Computed values

crystal	space group	system	functional	result
CHAsO	P3m1	-	optB86b-vdW	formation energy -0.09 eV/atom
GaAlSiO4	#33	-	DFT (r2SCAN)	density 3.11 g/cm³; energy above competing phases 117 meV/atom; cohesive energy 5.82 eV/atom
CsInSe2	#119	-	r2SCAN+rVV10	volume 32.4 Å³/atom
Au3Cd	Pm-3m	-	DFT (r2SCAN)	phonon-limited resistivity at 300 K along the best direction in r2SCAN 6.33 μΩ cm; ratio of the highest to the lowest resistivity by direction in r2SCAN 1; phonon-limited resistivity at 77 K by Ziman's formula in r2SCAN 1.46 μΩ cm; rise of the phonon-limited resistivity with temperature at 300 K in r2SCAN 0.34 % per K; Drude lifetime of the electrons at 300 K in r2SCAN 10.1 fs; plasma energy in r2SCAN 8.74 eV
LiSn3	#166	-	r2SCAN, Reuss's bound at 300 K	Reuss bulk modulus at 300 K by r2SCAN 35.1 GPa
NaAlS2	#140	-	r2SCAN, of the electrons alone, at long wavelengths	birefringence 0.142; refractive index 2.077
Li4BN5	#123	-	DFT (PBE)	volume 12.6 Å³/atom
HfTaC2	#166	-	DFT (r2SCAN)	density of states within about 0.2 eV of the Fermi level 0.265 states/eV per atom; mean Fermi velocity 7.890 10⁵ m/s
zinc-blende GaAs	-	+1.5% biaxial strain parallel to (001)	LAK	energy relative to the unstrained cell 3.929 meV/atom; mean in-plane stress, positive in tension 1.550 GPa
Cs2AgCuI4	P-4m2	-	r2SCAN, of the electrons alone	birefringence 0.055; refractive index 2.008
ordered In0.5GaAl0.5O3	#8	-1.6% biaxial strain parallel to (001)	DFT (PBE)	volume 11.3 Å³/atom
Ba2ZnH2	#139	-	r2SCAN+rVV10	width of the clear window above the lowest plasmon 0.00 eV; width of the hyperbolic range of photon energy 0.12 eV; chroma C* 15; lightness L* 50; redness a* 15; yellowness b* -1